First-principles data

TM run on Au2MnMg (Fm-3m, no. 225) finished: cell volume V (Z = 4) = 262.3 Å³
HSE06 hybrid DFT run on AlTl2NaF6 (Fm-3m, no. 225) finished: conventional cell volume (Z = 4) = 596.0 Å³
r2SCAN meta-GGA run on ordered Hf0.5Ti0.5O2 (I-4m2, no. 119) finished: unit cell volume (12 atoms) = 152.4 Å³
HSE06 hybrid DFT run on fluorite ZrO2 finished: unit cell volume (Z = 4) = 130.3 Å³
r2SCAN meta-GGA run on Ca2Ba3As4 (C2/m, no. 12) finished: unit-cell volume = 592.1 Å³, number of atoms in the cell = 18
DFT (PBE) run on MnCr5Sb3 (Imm2, no. 44) finished: unit cell volume = 632.2 Å³, number of formula units Z = 4
PET-OMat-S (machine-learned potential) run on Cu2Mo (Fd-3m, no. 227) finished: cell volume = 308.9 Å³, number of formula units Z = 8
HSE06 hybrid DFT run on W2Zr3 (I4/mmm, no. 139) finished: unit cell volume (Z = 2) = 199.4 Å³
r2SCAN meta-GGA run on Sc3Ti4Ta3O20 (Cmmm) finished: unit cell volume = 674.4 Å³, number of formula units Z = 2, volume per atom = 11.24 Å³
HSE06 hybrid DFT run on D019 GaFe3 (P6_3/mmc, no. 194) (remark: doubtful) finished: cell volume V = 104.6 Å³, number of formula units Z = 2
r2SCAN meta-GGA run on Mg4NaPAs2 (P4/mmm, no. 123) finished: volume of the conventional unit cell = 188.0 Å³, number of formula units Z = 1
r2SCAN meta-GGA run on Na8Si7O18 (R-3m, no. 166) finished: cell volume (hexagonal axes, Z = 3) = 1102 Å³
r2SCAN meta-GGA run on Sn3Ta2Hf (P6/mmm, no. 191) finished: unit cell volume (Z = 3) = 430.9 Å³, volume per atom = 23.94 Å³
rigid-ion Morse (force field) run on SnGeO4 (Pmn2_1, no. 31) finished: volume of the conventional unit cell = 127.7 Å³, number of formula units Z = 2, volume per atom = 10.64 Å³
HSE06 hybrid DFT run on Pd2CuAl (I4/mmm) finished: conventional cell volume (Z = 2) = 109.4 Å³, volume per atom = 13.67 Å³
r2SCAN meta-GGA run on Y4AsSb2Se (P2/m, no. 10) finished: unit cell volume (8 atoms) = 216.3 Å³